{"formula": "Li2Ge2O5", "sg": "Ccc2", "xc": "r²SCAN", "minimum Ge–O interatomic distance [Å]": 1.70, "minimum Li–O interatomic distance [Å]": 1.93}
{"formula": "MgPb3SeTe3", "sg": "Amm2", "xc": "HLE16", "m_e* [m_e]": 0.21}
{"formula": "C10H12MnN2O6", "sg": "C2/c", "xc": "r2SCAN+rVV10", "ΔE_hull [meV/atom]": 132, "atomisation energy per atom [eV per atom]": 4.94, "volumetric mass density [g/cm³]": 2.02}
{"formula": "SnCrKS4", "sg": "Pm", "case": "at 600 K", "xc": "r²SCAN", "phonon frequency below which 50% of the heat is carried [cm^-1]": 46, "phonon frequency below which 90% of the heat is carried [cm^-1]": 177}
{"formula": "kesterite ZnAg2GeS4", "sg": "I-4", "xc": "r2SCAN + spin-orbit coupling", "a-axis electrical conductivity per relaxation time σ/τ of the undoped material at 900 K [×10¹⁸ per Ω m s]": 0.0012, "σ_c/τ (undoped, 900 K) [×10¹⁸ per Ω m s]": 0.0012}
{"formula": "TlAsBr3", "sg": "C2/m", "xc": "r2SCAN+rVV10", "minimum As–Br interatomic distance [Å]": 2.37, "minimum Tl–Br interatomic distance [Å]": 3.15}
{"formula": "CoAlSi", "sg": "P21/m", "case": "at 9 GPa", "xc": "PBEsol", "average volume per atom [Å³/atom]": 12.7}
{"formula": "AlInNAs", "sg": "R3m", "xc": "PBEsol", "electronic density of states near the Fermi level (within about 0.2 eV) [states/eV per atom]": 0.126}
{"formula": "Al6Sr2O11", "sg": "Pnnm", "case": "substitutional lanthanum on the strontium site, site 4g at 0.38 0.64 0, in the growth that favours it most", "xc": "r2SCAN with HSE06 band edges", "remark": "further charges may be stable", "ΔE_f(q = +1) with the Fermi energy at the VBM [eV]": -3.87}
{"formula": "ULi2NaS4", "sg": "I-4m2", "xc": "r²SCAN", "effective mass of conduction electrons within the a–b plane [m_e]": 4.3, "conduction-band effective mass along c [m_e]": 37}
{"formula": "Lu5GaS9", "sg": "P-1", "case": "N on S's site, site 2i at 0.48 0.33 0.04", "xc": "r2SCAN with HSE06 band edges", "no-phonon line energy for electron trapping by the defect in charge state 0 [eV]": 2.43, "E_rel (e⁻ capture at q = 0) [eV]": 0.50, "average phonon energy for electron capture in charge state 0 [meV]": 25, "lower-bound Huang-Rhys factor for capture of an electron by the defect with charge 0": 20.0, "classical barrier for electron capture by multiphonon emission at a center of charge 0 [eV]": 1.87, "photoluminescence peak energy for radiative recombination of a conduction-band electron with the defect in charge state 0 [eV]": 1.93}
{"formula": "SnLiNaS2", "sg": "Cmc21", "xc": "rev-vdW-DF2", "enthalpy of formation [eV per atom]": -0.89}
{"formula": "DyLiGe", "sg": "P-62m", "case": "negative charge carriers (e⁻)", "xc": "HSE06", "thermopower at 600 K for a doping level of 1e+18 cm⁻³ [μV K⁻¹]": -33, "thermopower at 600 K for a doping level of 1e+19 cm⁻³ [μV K⁻¹]": -37, "thermopower at 600 K for a doping level of 1e+20 cm⁻³ [μV K⁻¹]": -59, "thermopower at 600 K for a doping level of 1e+21 cm⁻³ [μV K⁻¹]": -23}
{"formula": "Sn3P2O8", "sg": "P21/c", "case": "(10-2) face, terminated by O over O and 2 Sn, from the bulk band edges", "xc": "HSE06", "E_vac − E_CBM [eV]": 2.34}
{"formula": "CsCdGaP2", "sg": "C2/m", "xc": "PBEsol", "m_e* [m_e]": 0.16}
{"formula": "PdSeS", "sg": "P3m1", "case": "two-dimensional crystal, 5 layers", "xc": "r2SCAN+D3(BJ)", "energy of cleavage [J/m2]": 0.65}
{"formula": "Fe11WLa", "sg": "Imm2", "xc": "r²SCAN", "elastic stiffness constant C44 [GPa]": 57.8, "elastic stiffness constant C55 [GPa]": 65.1, "elastic stiffness constant C66 [GPa]": 74.7}
{"formula": "ZrPTe", "sg": "Immm", "xc": "r²SCAN", "P–P nearest-neighbor distance [Å]": 2.22, "minimum Zr–P interatomic distance [Å]": 2.70, "minimum Zr–Te interatomic distance [Å]": 2.98}
{"formula": "MgTl2SiTe4", "sg": "I-42m", "xc": "r²SCAN", "shear modulus of elasticity [GPa]": 12, "Young's modulus E [GPa]": 30}
{"formula": "In2ZnO4", "sg": "Pnma", "case": "at 300 K", "xc": "r²SCAN", "phonon frequency below which 50% of the heat is carried for a grain size of 100 nm [cm^-1]": 78, "phonon frequency below which 90% of the heat is carried for a grain size of 100 nm [cm^-1]": 192}
{"formula": "clinopyroxene ZnSiO3", "xc": "r2SCAN shifted to the HSE06 gap", "refractive index n (λ → ∞)": 1.69, "electronic dielectric constant": 2.86, "index of refraction n for 589 nm light": 1.71, "birefringence in the long-wavelength limit": 0.041, "Δn at 589 nm": 0.043, "Abbe value": 67, "experimental value": "ZnSiO3 (amorphous): refractive index = 1.65 (at 589 nm)"}
{"formula": "Y6IrAg5", "sg": "Cmmm", "xc": "r²SCAN", "average Bader volume of Y [Å³]": 16.5, "average Bader volume of Ir [Å³]": 33.3, "average Bader volume of Ag [Å³]": 28.9}
{"formula": "ordered Sc1.5Al0.5N", "sg": "P63/mmc", "xc": "r²SCAN", "Sc c-axis RMS displacement at 298 K [Å]": 0.062, "square root of the mean-square displacement (MSD) of Sc along an axis normal to c at 298 K [Å]": 0.059, "Al c-axis RMS displacement at 298 K [Å]": 0.069, "square root of the mean-square displacement (MSD) of Al along an axis normal to c at 298 K [Å]": 0.132, "N c-axis RMS displacement at 298 K [Å]": 0.068, "square root of the mean-square displacement (MSD) of N along an axis normal to c at 298 K [Å]": 0.063}
{"formula": "InAuMgS3", "sg": "R3m", "xc": "DD-RSH-CAM with spin-orbit coupling", "computed E_g^dir − E_g (DD-RSH-CAM) [eV]": 0.05}
{"formula": "BiScS3", "sg": "R3c", "case": "+0.8% uniaxial strain along [1-100]", "xc": "PET-OMAD-S (machine-learned potential)", "strain energy [meV/atom]": 0.244, "applied uniaxial stress (σ > 0 for tension) [GPa]": 0.452}
{"formula": "Al3InAs2Sb2", "sg": "R3m", "xc": "r²SCAN", "lowest q = 0 optical phonon frequency ν_opt (minus sign if imaginary) [cm^-1]": 41.07}
{"formula": "ZnMgCa2As2Se", "sg": "R3m", "case": "start: r²SCAN", "xc": "G₀W₀@r2SCAN", "minimum direct G0W0 band gap (r2SCAN starting point) [eV]": 2.25, "E_g,dir − E_g (G0W0 on r2SCAN) [eV]": 0.00}
{"formula": "HfZr2Pd", "sg": "P4mm", "xc": "r²SCAN", "spin polarization of the current (negative for minority spin) [%]": 0.00, "minimum plasma frequency over all directions [eV]": 3.68, "highest Drude plasma frequency along any direction [eV]": 3.95, "ρ_0λ [10⁻¹⁶ Ω m²]": 13.5, "ρ_0λ along the optimal transport axis [10⁻¹⁶ Ω m²]": 13.3, "ρ × λ (worst-case axis) [10⁻¹⁶ Ω m²]": 14.1}
{"formula": "EuGaTeO6", "sg": "P-31c", "xc": "r²SCAN", "μ_0M [T]": 0.61}
{"formula": "GeSeS", "sg": "Pmm2", "case": "at 300 K", "xc": "r2SCAN+rVV10", "phonon frequency below which 50% of the heat is carried [cm^-1]": 59, "phonon frequency below which 90% of the heat is carried [cm^-1]": 129}
{"formula": "C10H22CoN4O16P4", "sg": "P-1", "xc": "HSE06", "highest Co on-site moment magnitude within atom-centered spheres [μB]": 2.65}
{"formula": "Al2ZnSe2S2", "sg": "C2", "xc": "r²SCAN", "F_vib including zero-point energy at 50 K [meV/atom]": 43, "F_vib including zero-point energy at 100 K [meV/atom]": 39, "F_vib including zero-point energy at 200 K [meV/atom]": 24, "F_vib including zero-point energy at 298 K [meV/atom]": -1, "F_vib including zero-point energy at 600 K [meV/atom]": -118, "F_vib including zero-point energy at 1000 K [meV/atom]": -331}